Within B1WC, Ge2As2Te5 [P-3m1] (-0.8% biaxial strain in the (10-10) plane) is found to have a calculated band-gap energy of 0.7 eV.
amorphous Si₀.₅₈Al₀.₄₂OxNy (N/(N+O) = 0.18) was studied in r²SCAN+rVV10 (remark: a learned potential made the glass), where its volumetric mass density equals 2.73 g/cm3.
Cu2WS4 on WS2 was studied in HSE06 with r²SCAN's spin-orbit shift, where its calculated bandgap of WS₂ equals 2.04 eV and its calculated bandgap of Cu₂WS₄ equals 2.48 eV.
Within r²SCAN+rVV10, Ag₂Br₁₃ [#2] is found to have an Ag-site V_zz of -4.61 ×10²¹ V/m² and a quadrupole asymmetry parameter for silver of 0.94.
Within r2SCAN, HfCuIn₂ [#123] is found to have a modulus of rigidity (G) of 56.8 GPa, a Young modulus of 145 GPa, a negative ratio of transverse to axial strain of 0.27, a crystal density of 10.3 g/cm3, a bulk modulus of 106 GPa and a universal anisotropy index A^U of 0.15.
La₅As₄Te [#12] was studied in r²SCAN+rVV10, where its Fermi-level DOS including spin-orbit effects equals 0.25 per eV per atom.
Within r²SCAN with HSE06 band edges, Cr on Sc's site in Lu3ScO6 [R-3] (site 3a at 0 0 0) (remark: Its formation energy is below zero at every Fermi level, so either the crystal takes up this defect in bulk, or a competing phase that would limit it isn't listed) is found to have a zero-phonon line for electron capture in charge state +1 of 4.02 eV, a Franck-Condon shift d_FC for capture of an electron by a center of charge +1 of 0.83 eV, a mean phonon energy ħω for electron capture at q = +1 of 77 meV, a lower bound on the Huang–Rhys factor S for electron capture in charge state +1 of 10.8, a classical CC-diagram barrier to nonradiative electron trapping by a defect of charge +1 of 3.08 eV and a peak emission energy E_em for electron capture at charge +1 (if radiative) of 3.19 eV.
Sc₃Se [#82] was studied in r2SCAN, where its interstitial electron count per f.u. equals 0.06.
Sr₄Pt₂Al₃ [#12] was studied in r2SCAN, where its C11 equals 49.9 GPa, its C12 equals 33.6 GPa, its C13 equals 21.5 GPa, its C22 equals 86.3 GPa, its C23 equals 28.2 GPa and its C33 equals 58.3 GPa.
In₄PbBi₃ [#140] was studied in r²SCAN+rVV10, where its 5s-projected electron count per In site in the occupied bands equals 1.4, its indium 5s band centre (filled states only, Fermi level at zero) equals -4.50 eV, its 5p-projected electron count per In site in the occupied bands equals 1.6, its 6s-projected electron count per Pb site in the occupied bands equals 1.8, its lead 6s band centre (filled states only, Fermi level at zero) equals -7.96 eV and its 6p-projected electron count per Pb site in the occupied bands equals 2.0.
Within DD-RSH-CAM, a F vacancy in Y(CN₂)F [#11] is found to have a donor level (1+/0) above E_v of 4.66 eV, a donor level (1+/0) below E_c of 1.08 eV, an acceptor level (0/1-) above E_v of 4.97 eV and an acceptor level (0/1-) below E_c of 0.77 eV.
Within r2SCAN, Si₄CSnGe₂ [#8] is found to have a v_L (polycrystal) of 6.213 km/s, a v_t (polycrystal) of 3.608 km/s and a Debye temperature (elastic) of 442.5 K.
CaTi2O4-type MgCr₂O₄ was studied in r2SCAN (remark: in its own antiferromagnetic order), where its net magnetization equals 0.0 Bohr magnetons per atom.
HgBiSb [#8] was studied in r²SCAN+rVV10, where its net magnetization equals 0.0 Bohr magnetons per atom.
La₆Pb₂C [#225] was studied in r2SCAN, where its formation energy equals -0.5 eV per atom.
Within HSE06+D3, InAl₂Se₃ [#12] is found to have a calculated band-gap energy of 2.0 eV.
Within r2SCAN, Sr2Au3In4Ga [P-4m2] is found to have an atomic volume of 25 Å3/atom.
Within r2SCAN, Ca₂Ag₃AlGe₄ [#115] is found to have an ε_1 at 633 nm of 3.7 and an Im(ε) at 633 nm of 16.
Within r²SCAN+rVV10, C9H11BrN2O3 [P-1] is found to have a nearest-neighbour bond length d(H–N) of 1.01 Å, a nearest-neighbour bond length d(H–O) of 1.01 Å, a nearest-neighbour bond length d(C–H) of 1.08 Å, a nearest-neighbour bond length d(C–O) of 1.22 Å, a nearest-neighbour bond length d(C–N) of 1.34 Å and a closest C–C contact distance of 1.38 Å.
CaHCl (001) with a BaSrTi₂O₆ (110) [perovskite (100)] overlayer was studied in r²SCAN+rVV10, where its shortest interatomic distance across the interface equals 2.77 Å.
SrLa₂Se₃ [#164] was studied in r²SCAN+rVV10, where its modulus of rigidity (G) equals 34.7 GPa, its Young modulus equals 88.0 GPa, its negative ratio of transverse to axial strain equals 0.27, its crystal density equals 5.79 g/cm3, its bulk modulus equals 63.4 GPa and its universal anisotropy index A^U equals 1.9.
C₂₈H₂₄N₂O₄S₄ [#2] (at 2 GPa) was studied in HSE06+D3(BJ), where its calculated band-gap energy equals 1.6 eV.
Within r2SCAN, SrRhOsO₆ [#149] is found to have a separation of the two highest valence bands in the VBM spin channel of 0.12 eV.
Rb₂CuBr₂Cl₂ [#64] was studied in r²SCAN+rVV10, where its specific heat capacity at constant volume c_V (T = 298 K) equals 0.363 J/(g K).